Computed values

Formula & Symmetry & Case & Method & Remark & Result & experiment \\
\hline
NaAlSnSe$_{4}$ & I$\bar{4}$ & - & HSE06 & - & computed band gap 3.09 eV & - \\
Al$_{4}$SbAs$_{3}$ & P$\bar{4}$3m & conduction electrons & HSE06 + spin-orbit coupling & - & Seebeck coefficient at 600 K (doping 1e+18 per cm³) -388 μV/K; Seebeck coefficient at 600 K (doping 1e+19 per cm³) -201 μV/K; Seebeck coefficient at 600 K (doping 1e+20 per cm³) -70 μV/K & - \\
Ba$_{2}$HfPtO$_{6}$ & Fm$\bar{3}$m & - & r2SCAN & doubtful & hole mass (harmonic mean over directions) 1.973 m_e & - \\
(HPOCl$_{3}$)(AsF$_{6}$) & Pnma & - & r2SCAN+rVV10 & - & quadrupole coupling size (O) 7.68 MHz; highest NQR line (O) 2.16 MHz & - \\
Cd$_{3}$BeO$_{4}$ & Pmn2$_{1}$ & - & r2SCAN + spin-orbit coupling & The undoped crystal's own electrons and holes change the coefficient by 10 μV/K or more up to 10¹⁹ per cm³ at 900 K, and the second set's often at heavier doping and lower temperature too. Those values, of which some even have their sign reversed, hang on the gap, and on giving electrons and holes the same relaxation time. r2SCAN usually makes a gap too narrow. HSE06 gives these bands a gap of 1.84 eV & undoped Seebeck coefficient with scattering by density of states (600 K) -701 μV/K; undoped Seebeck coefficient with scattering by density of states (900 K) -444 μV/K & - \\
SnTaTe$_{2}$ & P6$_{3}$/mmc & - & r2SCAN+rVV10 & - & mean Bader charge (Sn) 0.23 e; mean Bader charge (Ta) 1.19 e; mean Bader charge (Te) -0.71 e & - \\
AlTaO$_{4}$ (aluminum tantalate) & I4$_{1}$md & - & r2SCAN & - & energy above hull 42 meV/atom; cohesive energy 6.99 eV/atom; density 7.30 g/cm³; formation energy with spin-orbit coupling -3.165 eV/atom & AlTaO4 (alumotantite, Pbcn): density 7.47 g/cm³ \\
Sc$_{2}$ZrGa$_{9}$ & P4/mmm & point defect $\mathrm{Zr_{Sc}}^{0}$, 24-atom cell & r2SCAN & - & mean outward shift of the defect site's first shell of neighbours 0.011 Å; largest shift of a host atom 0.020 Å & - \\
Pb$_{4}$S$_{2}$SeTe & P3m1 & - & MACE-MPA-0 (machine-learned potential) & without LO-TO splitting & top optical phonon 215 cm⁻¹ & - \\
EuCuF6 & R-3 & - & r2SCAN & - & energy above hull 60 meV/atom; cohesive energy 4.19 eV/atom; density 4.88 g/cm³ & - \\
Rb$_{2}$CuBrCl$_{2}$I & Amm2 & - & HSE06 & not the ground state & computed band gap 1.87 eV & - \\
CuInZrSe3 & Cmcm & - & r2SCAN + spin-orbit coupling & The undoped crystal's own electrons and holes change the coefficient by 10 μV/K or more up to 10¹⁹ per cm³ at 600 K and up to 10²⁰ at 900 K, and the second set's often at heavier doping and lower temperature too. Those values hang on the gap, and on giving electrons and holes the same relaxation time. r2SCAN usually makes a gap too narrow. HSE06 gives these bands a gap of 0.78 eV & undoped carriers of each sign (300 K) 4.5e+15 per cm³; undoped carriers of each sign (600 K) 1.4e+18 per cm³; undoped carriers of each sign (900 K) 1.3e+19 per cm³ & - \\